DFT results

At the DFT (r2SCAN) level, WHfTiS6 (tungsten hafnium titanium sulfide) [P312, trigonal] (remark: another spin order may be lower) shows a total magnetic moment of 1.68 μB per formula unit. At the DFT (r2SCAN) level, GdFeO3-type monostrontium ruthenate shows a magnetic moment of 2.0 μB/formula unit. At the hybrid DFT (HSE06) level, SmNiRuGe2 (samarium nickel ruthenium germanide) [I-4m2, tetragonal] (remark: doubtful: the cell isn't fully relaxed; another spin order may be lower) shows a total spin moment per formula unit of 5.33 μB. At the DFT (r2SCAN) level, Mn2Fe2Se5 [P1] shows a magnetic moment of 0.00 μB/formula unit.